DFT results

compound, space group, system, method, remark, result
KPuMo2O8, P-3m1, -, r2SCAN+U, -, 4d orbital population per Mo atom (occupied states) 3.4; DOS-weighted average of E − E_VBM over occupied Mo 4d states -6.11 eV; 2p orbital population per O atom (occupied states) 4.7; DOS-weighted average of E − E_VBM over occupied O 2p states -4.49 eV
SrCa4P8, C2/m, -, r²SCAN, -, phonon contribution to the Helmholtz free energy (T = 50 K) 42 meV/atom; phonon contribution to the Helmholtz free energy (T = 100 K) 40 meV/atom; phonon contribution to the Helmholtz free energy (T = 200 K) 27 meV/atom; phonon contribution to the Helmholtz free energy (T = 298 K) 3 meV/atom; phonon contribution to the Helmholtz free energy (T = 600 K) -109 meV/atom; phonon contribution to the Helmholtz free energy (T = 1000 K) -316 meV/atom
SiS, Cmc2_1, temperature: 300, Boltzmann equation in r2SCAN+D4, -, mean phonon thermal conductivity κph at 300 K calculated using r2SCAN with van der Waals corrections 10.2 W m-1 K-1; lowest principal lattice thermal conductivity at 300 K from the phonon Boltzmann equation with r2SCAN force constants 0.90 W m-1 K-1; r2SCAN Boltzmann-transport lattice thermal conductivity anisotropy (highest/lowest direction) at 300 K 18.20; mean phonon Γ/ω at 300 K (r2SCAN BTE) 2.77 %; r2SCAN BTE coherent share of κ_lat at 300 K 1.19 %
TmH3, P-3c1, -, r²SCAN, "has imaginary modes; may be too low, without LO-TO splitting", highest lattice vibrational frequency 1478 cm-1
Ce(CN2)F, Cmcm, -, r²SCAN, -, shortest C–N distance 1.22 Å; shortest Ce–F distance 2.52 Å
Ca3Cu2O4Br2, I4/mmm, "sheet, 2-layer stack", r2SCAN+D3(BJ)-ATM, -, cleavage energy Ecl 0.26 J m-2
film of CuAlTe2(110) on Li3NbO4(110), -, -, r2SCAN+rVV10, -, ideal work of separation 0.729 J m-2; shortest nearest-neighbor distance across the interface 1.81 Å; interface dipole 2.04 eV
W3MoCu2Co10, P4/mmm, at 7.5 GPa, r²SCAN, -, volumetric strain -2.651 %